Calculated properties

Crystal  Space group  Theory  Result
barium iridium silicide BaIrSi2  C2221  DFT-r2SCAN  N(EF) with SOC 0.38 per eV per atom
scandium platinum nickel germanide Sc4PtNi2Ge  R-3m  DFT-PBEsol  B0 121 GPa